Calculated properties

[Stillinger-Weber (force field)] CdHg2ZnTeS3 in Cm, #8: cell volume V = 410.1 Å³, number of formula units Z = 2
[r2SCAN] Sr2Au7Sb in P-4m2: cell volume V = 232.7 Å³, number of formula units Z = 1, volume per atom = 23.27 Å³
[vdW-DF3-opt2] C32H26N2O4 in P-1, #2 (remark: doubtful: the cell isn't fully relaxed): cell volume V (Z = 1) = 542.8 Å³
[r2SCAN] RuCo2Ni2Si10 in R3m: cell volume V (hexagonal axes, 45 atoms) = 590.0 Å³, volume per atom = 13.11 Å³